| crystal | space group | functional | plasma frequency anisotropy ωp,max/ωp,mid |
|---|---|---|---|
| tetragonal Ca2Ni(CN2)N | P4/mbm | r²SCAN+rVV10 | 11.7 |